| Compound | Symmetry | Functional | Remark | Coefficient of linear expansion at 300 K averaged over the three principal axes [10⁻⁶/K] | Thermodynamic Grüneisen parameter γth at 300 K |
|---|---|---|---|---|---|
| La6In2NO | Fm-3m, no. 225 | PBEsol | doubtful: differences from other cells or methods may come from unequal k-meshes, smearings or other settings | 9.219 | 1.282 |